compound & symmetry & functional & remark & result \\
\hline
Co$_4$Ir & R$\bar{3}$m & PBEsol+SOC & another spin order may be lower & total magnetic moment 6.93 μB/formula unit \\
NbRuNa$_2$O$_6$ & I2$_1$2$_1$2$_1$ & DFT-r2SCAN & - & total magnetic moment 0.00 μB/formula unit \\
Al$_5$BiSi$_2$Te$_4$ & C2/m & r²SCAN+D4 & - & net moment 0.00 μB/formula unit \\
CoFeMnScC & Pmmm & vdW-DF & another spin order may be lower & net magnetic moment per f.u. 2.65 μB \\
Rb2KAlAs2 & Ibam & r²SCAN+rVV10 & - & net magnetic moment 0.00 μB per formula unit \\
OsRu$_3$Mg$_4$B$_{16}$ & Pm & r²SCAN+rVV10 & - & net magnetic moment per f.u. 0.00 μB \\
FeMn$_{10}$Ge$_9$N$_{20}$ & I$\bar{4}$ & DFT-r2SCAN & - & magnetic moment 4.01 μB/formula unit \\
ReVS2Se2 & P-6m2 & revPBE & another spin order may be lower & magnetic moment per formula unit 0.66 μB \\
cubic SrTiO3 & Pm-3m & DFT-HSE06 & - & total spin moment 0.00 μB/formula unit \\
Mo$_2$MgSi$_4$ & I4/mmm & DFT-r2SCAN & - & magnetic moment per formula unit 0.00 μB \\
Nb$_3$Si & I$\bar{4}$2m & DFT-r2SCAN & - & net moment per formula unit 0.00 μB \\
NiCo$_3$Nb$_2$Si$_4$ & C222 & vdW-DF-C09 & - & net moment per formula unit 0.19 μB \\